DFT results

| Crystal | Space group | Case | Theory | Result |
|---|---|---|---|---|
| VMo2B2 | P4/mbm | - | r²SCAN | CIE L* 80; a* coordinate in CIELAB color space 0.00; b* (CIELAB color) 6; chroma C* 6 |
| Ge5STe4 | C2/m, monoclinic | - | PBEsol | lowest optical-branch frequency at the BZ center (negative for an imaginary mode) -99.21 cm^-1 |
| sulvanite copper niobium selenide | P-43m, cubic | neutral Se vacancy defect, Se-rich | r²SCAN | defect formation energy without geometry optimisation 4.18 eV; total moment difference (final − initial) 0.0 Bohr magnetons |
| C28H30MnN6O8S2 | P-1, triclinic | - | r²SCAN+rVV10 | bulk/shear modulus ratio 3.33; speed of sound (longitudinal) 3.66 km s⁻¹; transverse sound velocity 1.70 km s⁻¹; average sound speed v_avg 1.91 km s⁻¹; T_Debye 263 K; amorphous limit of the lattice thermal conductivity 0.84 W/(m·K) |